Calculated properties

r2SCAN with HSE06 band edges gives S at the F position (S_F) in F5 Sr1 Y1 in C2/c, monoclinic (atomic position 4e: 0, 0.88, 0.25) (remark: further charges may be stable) a PL FWHM (300 K, electron capture, initial charge 0) of 0.76 eV. r2SCAN+rVV10 shifted to the HSE06 gap gives H1 P15 in P-1, triclinic a n(589 nm) at 37° from the a axis of 3.05, an index of refraction at 589 nm for light polarized 29° from the c-axis of 3.17 and a 589 nm refractive index along an indicatrix axis inclined at 46° to b of 3.48. r2SCAN+rVV10 gives Cs2LaBiSe4 in P2/m an E_above_hull of 3 meV/atom, an atomization energy per atom of 3.90 eV atom⁻¹, a ρ_calc of 5.57 g cm⁻³ and a formation energy with SOC of -1.468 eV atom⁻¹. r2SCAN+rVV10 gives Ca1 Cd3 Cl12 Cs4 in Im-3m, cubic an average QTAIM charge of Cs of 0.88 e, an average QTAIM charge of Ca of 1.58 e, an average QTAIM charge of Cd of 1.24 e and an average QTAIM charge of Cl of -0.74 e. r2SCAN gives Al6 Ca1 Pt1 in P4/mmm, tetragonal an average Bader volume of Ca of 14.9 Å³, an average Bader volume of Pt of 38.6 Å³ and an average Bader volume of Al of 16.4 Å³. HSE06 gives N1 Sc1 Ti1 in Pnma, orthorhombic a max. abs. magnetic moment per Ti atom (within atomic spheres) of 0.36 μ_B. r2SCAN gives Mg2Te2O7 in Cm a vibrational frequency with the highest IR intensity of 315 cm^-1, an intensity of the strongest infrared line of 814 km/mol, a total infrared absorption intensity of 7190 km/mol and a maximum polar-mode LO frequency ω_LO of 854 cm^-1. r2SCAN+U gives Ca1 O7 V5 in P21/c, monoclinic a stiffness matrix element C44 of 73.8 GPa, a stiffness matrix element C55 of 86.0 GPa, a stiffness matrix element C66 of 80.9 GPa, a stiffness matrix element C15 of -32.9 GPa, a stiffness matrix element C25 of 29.4 GPa and a stiffness matrix element C35 of 11.3 GPa. HSE06 gives Ag1 Gd3 O6 in P-1, triclinic a computed minimum direct band gap of 2.55 eV. r2SCAN gives the E-phase Mg3Cr2Al18 (111) surface (Mg-terminated, with 3 Al beneath) a workfunction of 4.07 eV. r2SCAN+rVV10 predicts that Ge0.22Sb0.43Te0.35 glass (remark: a learned potential made the glass; this method failed its lab check; its conductivities tend to be low) has a thermal conductivity at 300 K from Allen-Feldman theory of 0.161 W m⁻¹ K⁻¹ and a heat diffusivity at 300 K of 0.129 mm²/s. r2SCAN gives In1 La1 Ni1 in Pnma, orthorhombic a resistivity–mean free path product along the worst axis of 47.0 ×10⁻¹⁶ Ω m².